First-principles data

According to r²SCAN, ScCo2Si2(101) (space group I4/mmm, tetragonal) (top layer Co, then Si) has a work function Φ of 4.8 eV. At the r²SCAN + spin-orbit coupling level, Ba(ClO4)2·3H2O (space group P63/m, hexagonal) shows a spin-orbit-induced spin splitting in the valence band of 0.00 meV, a valence-band spin-splitting strength αv of 0.00 eV Å, a conduction-band spin splitting Δc of 0.00 meV and a conduction-band spin-splitting coefficient α of 0.00 eV Å. At the r²SCAN level, AlAsO4 (space group P3121) shows a hole Fröhlich mass of 8.4 mₑ and a me* (Fröhlich model) of 0.51 mₑ. According to r²SCAN+rVV10, SrMgSnBr6 (space group P42nm, tetragonal) has a ΔE_hull of 73 meV/atom, a cohesive energy of 3.37 eV atom⁻¹, a volumetric mass density of 3.94 g cm⁻³ and a spin-orbit-corrected formation energy per atom of -1.576 eV atom⁻¹. At the r²SCAN level, Au4InSnSb2 (space group I4/mmm) shows a Fermi-level DOS projected onto Au 5d orbitals (per eV per Au atom) of 0.096, a Fermi-level DOS projected onto In 5s orbitals (per eV per In atom) of 0.13, a Fermi-level DOS projected onto In 5p orbitals (per eV per In atom) of 0.30, a Fermi-level DOS projected onto Sn 5s orbitals (per eV per Sn atom) of 0.052, a Fermi-level DOS projected onto Sn 5p orbitals (per eV per Sn atom) of 0.64 and a Fermi-level DOS projected onto Sb 5s orbitals (per eV per Sb atom) of 0.043. At the r²SCAN level, Zn2GeSe4 (space group I-42m, tetragonal) shows a square root of the c-axis mean-square displacement (MSD) of Zn at 298 K of 0.115 Å, a u_rms of Zn perpendicular to c at 298 K of 0.113 Å, a square root of the c-axis mean-square displacement (MSD) of Ge at 298 K of 0.087 Å, a u_rms of Ge perpendicular to c at 298 K of 0.101 Å, a square root of the c-axis mean-square displacement (MSD) of Se at 298 K of 0.104 Å and a u_rms of Se perpendicular to c at 298 K of 0.101 Å. At the r²SCAN level, SrPtSi2 (space group Cmcm) shows a Drude plasma frequency of 4.80 eV, an rms band velocity at the Fermi level of 6.76 ×10⁵ m/s, an electrical resistivity times electron MFP of 15.2 ×10⁻¹⁶ Ω m², a ħω_p,min of 2.75 eV, a largest intraband plasma frequency of 6.05 eV and a resistivity scaling figure of merit ρλ for the best axis of 9.39 ×10⁻¹⁶ Ω m². According to r²SCAN+rVV10, CrSiTe4 (space group C2/m) has a DOS(EF) (with SOC) of 0.29 per eV per atom. According to r²SCAN + spin-orbit coupling, K2AgSb (space group Cmcm) (remark: The undoped crystal's own electrons and holes change the coefficient by 10 μV/K or more up to 10¹⁸ per cm³ at 900 K, and the second set's often at heavier doping and lower temperature too. Those values hang on the gap, and on giving electrons and holes the same relaxation time. r2SCAN usually makes a gap too narrow. HSE06 gives these bands a gap of 1.67 eV) has an undoped Seebeck coefficient at 900 K in the density-of-states scattering model of -787 μV/K. At the LC-ωPBE level, TlHF2 (space group R-3m, rhombohedral) shows a theoretical band gap Eg of 10.0 eV. According to r²SCAN, CsAlMo2O8 (space group P-3m1, trigonal) has a Bader volume averaged over Cs sites of 35.1 Å^3, a Bader volume averaged over Al sites of 3.2 Å^3, a Bader volume averaged over Mo sites of 11.5 Å^3 and a Bader volume averaged over O sites of 17.6 Å^3. According to r²SCAN, NdCrOSe2 (space group C2/m, monoclinic) (at a temperature of 300 K) has a cutoff frequency for 50% of the phonon heat transport of 68 cm^-1 and a cutoff frequency for 90% of the phonon heat transport of 146 cm^-1. According to r²SCAN, DyOsB2 (space group Pnma, orthorhombic) has an energy below which phonons contribute half of the electrical resistivity at 77 K of 14 meV. According to r²SCAN shifted to the HSE06 gap, Rb2InPuO6 (space group Fm-3m, cubic) has a direct-transition absorption coefficient α(589 nm) of 0.00 per μm and a η_max of an ideal 0.5 μm thick solar cell (direct transitions only) of 7.6 %. At the r²SCAN level, La6Mg5In (space group Cmmm, orthorhombic) shows an ε2 at 3 eV excluding the intraband (Drude) term of 10 and an ε2 at 5 eV excluding the intraband (Drude) term of 4.7. At the r²SCAN with HSE06 band edges level, Si substituting for Ga (Si_Ga) in Ag2Ga2TeS3 (space group C2, monoclinic) (growth conditions most conducive to defect formation) shows a formation energy at the VBM for charge state +1 of -0.42 eV, a formation energy at the VBM for charge state 0 of 1.48 eV and a formation energy at the VBM for charge state -1 of 3.38 eV.